First-principles data

According to PET-MAD-S 1.6 (machine-learned potential), Sb7GaP2As6 (space group Pmm2) (remark: doubtful: it relaxed to a cell whose proportions differ from the given one's by over 8%) has a unit cell volume (Z = 1) of 488.7 Å³.
According to SevenNet-l3i5 (machine-learned potential), FeCo₂Pd (space group P2/m, monoclinic) has a conventional cell volume (Z = 1) of 50.23 Å³.
At the hybrid DFT (HSE06) level, β-lithium nitride shows a unit cell volume of 66.52 Å³ and a number of formula units Z of 2.
According to DFT (r2SCAN), PbSrSn2O6 (space group P-6m2) has a cell volume of 152.1 Å³ and a number of atoms in the cell of 10.